First-principles data

Task: estimate the PBEsol+DMFT result for L12 VPt3.
Answer: electronic heat capacity coefficient γ 41.36 mJ/(mol K²)

Q: What does PBEsol+DMFT give for the (11-20) face of CoNiAl6 intermetallic (R3m, #160) (d_slab = 4.1 Å)?
A: The electronic heat capacity coefficient γ is 71.832 mJ/(mol K²).

Task: estimate the PBEsol+DMFT result for CoPd5 intermetallic (P-62m, #189).
Answer: electronic heat capacity coefficient γ 115.50 mJ/(mol K²)

Task: estimate the PBEsol+DMFT result for Hf4Zr2FeAs2 (hafnium zirconium iron arsenide) (Amm2, #38) (under uniaxial strain of -2% in the [010] direction).
Answer: electronic heat capacity coefficient γ 23.940 mJ/(mol K²)

Q: What does PBEsol+DMFT give for Ni4FeGa5 (P4/mmm) (on the lattice of Ru4FeGa5)?
A: The electronic heat capacity coefficient γ is 18.36 mJ/(mol K²).

Task: estimate the PBEsol+DMFT result for ScTi2Mn3 intermetallic (P4/mmm, #123).
Answer: electronic heat capacity coefficient γ 45.366 mJ/(mol K²)

Q: What does PBEsol+DMFT give for SiPd2 (I4/mmm, #139) (strained +3.38% in shear between [100] and [001])?
A: The electronic heat capacity coefficient γ is 2.064 mJ/(mol K²).
Experimentally, unstrained SiPd2 (P-62m) has a Sommerfeld coefficient of 1.659 mJ/(mol K²) (low-temperature specific heat).

Q: What does PBEsol+DMFT give for Ni2SSe2 (R-3m, #166) (3 GPa)?
A: The electronic heat capacity coefficient γ is 8.415 mJ/(mol K²).